Computed values

Formula	Space group	System	Method	Remark	Result	measured
BaCrP₂O₇	No. 2	at 600 K	r2SCAN+U	-	ω at 50% κph accumulation 57 cm^-1; ω at 90% κph accumulation 559 cm^-1	-
melt-quenched amorphous Hf–Si–O (16.7 at.% Hf, 16.7 at.% Si and 66.7 at.% O)	-	Pb replacing Hf (PbHf), mean over sites	HSE	this method missed its lab check; a learned potential made the glass; only 3 of 6 sites gave a value	vertical trap level above the valence band edge for q = +1 → 0 2.08 eV; unrelaxed charge transition level, energy below E_CBM, +1 → 0 in the +1 geometry 3.84 eV	-
CaSO₄	No. 141	-	HSE06+BSE	-	binding energy of the lowest Q = 0 exciton 1.264 eV; refractive index n at 589 nm with electron-hole interaction 1.721	CaSO4 (phase not stated): refractive index 1.57 (single crystal, visible light, dry salt)
BaSr₂S₃	No. 164	electrons	r2SCAN+SOC	-	absolute Seebeck coefficient S(T = 300 K) at doping level N = 1e+18 cm⁻³ -502 μV/K; absolute Seebeck coefficient S(T = 300 K) at doping level N = 1e+19 cm⁻³ -306 μV/K; absolute Seebeck coefficient S(T = 300 K) at doping level N = 1e+20 cm⁻³ -130 μV/K; absolute Seebeck coefficient S(T = 300 K) at doping level N = 1e+21 cm⁻³ -32 μV/K	-
C₂₄H₂₄MnN₂O₈	No. 2	-	r2SCAN+rVV10 shifted to the HSE06 gap	-	refractive index extrapolated to infinite wavelength 1.80; high-frequency dielectric constant ε∞ 3.24; refractive index n (λ = 589 nm) 1.85; long-wavelength Δn 0.496; birefringence value (Δn) at λ = 589 nm 0.579; threshold energy for direct absorption of 1 per micrometer 2.70 eV	-
Ag₂PdCl₄	No. 64	-	r²SCAN	elastically unstable	crystallographic density Dx 4.66 g/cc	-
Ca2Ni3O8	C2/m	-	derived from AMSET without the carriers' screening of phonons (r2SCAN's bands fitted to HSE06's, with spin-orbit coupling), and from the phonons' Boltzmann equation (r2SCAN+U)	-	peak p-type ZT at 600 K with the lattice thermal conductivity scaled from 300 K 0.0211	-
NaLiSi₂O₅·2H₂O	No. 15	holes	HSE06+SOC	-	absolute Seebeck coefficient S(T = 300 K) at doping level N = 1e+18 cm⁻³ 728 μV/K; absolute Seebeck coefficient S(T = 300 K) at doping level N = 1e+19 cm⁻³ 530 μV/K; absolute Seebeck coefficient S(T = 300 K) at doping level N = 1e+20 cm⁻³ 336 μV/K; absolute Seebeck coefficient S(T = 300 K) at doping level N = 1e+21 cm⁻³ 164 μV/K	-